BLYP run on WNbSi2C4 (P3m1, #156) finished: N(E) within ~0.2 eV of EF = 0.442 states/eV per atom
r2SCAN meta-GGA run on Al4CuSb3Te2 (I-4m2, #119) finished: net magnetization = 0.00 μ_B/atom
HSE06 hybrid DFT run on GaKTe2 (I-42d, #122) finished: calculated electronic band gap = 2.18 eV
the study of a defect (r2SCAN, along one configuration coordinate) run on Zn2WO4 (C2/c), Ir on W's site finished: full width at half height of the defect luminescence band at room temperature = 0.45 eV, HR factor of the defect = 11.6
DFT (PBEsol) run on Ru2Nb2CN (Imm2, #44) (remark: without LO-TO splitting) finished: highest phonon wavenumber at q = 0 (without LO–TO splitting) = 680 1/cm
CCSD(T) embedded in RPA+ run on bixbyite In2O3, Mg_i diffusion, charge state +2 (remark: this method missed its lab check) finished: ΔEm for three-dimensional migration = 1.11 eV
r2SCAN+rVV10 run on KPd2Bi2 (C2/m) finished: cell volume per atom = 26.5 A^3/atom
HSE06 + SOC run on RhBa2TeO6 (R-3m, #166), valence-band holes finished: thermoelectric power at room temperature and a carrier density of 1e+18 cm⁻³ = 439 μV K⁻¹, thermoelectric power at room temperature and a carrier density of 1e+19 cm⁻³ = 248 μV K⁻¹, thermoelectric power at room temperature and a carrier density of 1e+20 cm⁻³ = 83 μV K⁻¹
HSE12s run on Ti3NbMoGa3 (P4mm) finished: cell volume per atom = 16.0 A^3/atom
r2SCAN+rVV10 run on PdS2O6F2 (P-3, #147), at 300 K finished: cubic-to-harmonic force ratio in percent at classical thermal displacements = 13
r2SCAN meta-GGA run on Sc4CNSe2 (P2/m, #10) finished: C11 = 247 GPa, C12 = 71.5 GPa, C13 = 66.9 GPa, C22 = 248 GPa, C23 = 67.8 GPa, C33 = 248 GPa
r2SCAN+U run on FeMnBaF7 (P21/c, #14) finished: net magnetization = 0.00 μ_B/atom
r2SCAN meta-GGA run on Bi2TbO4I (P4/mmm, #123) finished: C11 = 168 GPa, C12 = 82.7 GPa, C13 = 33.5 GPa, C33 = 83.9 GPa, C44 = 27.8 GPa, C66 = 81.1 GPa
r2SCAN meta-GGA run on Ti4C3N (R-3m, #166) finished: dimensionless electron–phonon coupling (EPC) strength λ = 0.25, percentage of the electron-phonon coupling constant λ from the three lowest branches = 18 %, critical temperature for superconductivity = 0.00 K, anisotropic superconducting transition temperature = 0.00 K, phonon-enhanced Sommerfeld coefficient = 3.9 mJ/(K² mol of formula units), Fermi-level density of states g(EF) summed over spin = 0.16 per eV per atom
r2SCAN+rVV10 run on P21/c La2SiO5(100) on I41/a AgTcO4(112) finished: ideal work of separation = 0.940 J/m², shortest film–substrate distance = 2.32 Å, interface dipole barrier = -2.26 eV
r2SCAN+rVV10 run on AlInAs2(100) [zincblende (110)] on top of LaRhO3(001) finished: ideal work of separation = 2.44 J/m², shortest film–substrate distance = 1.81 Å, interface dipole barrier = 0.93 eV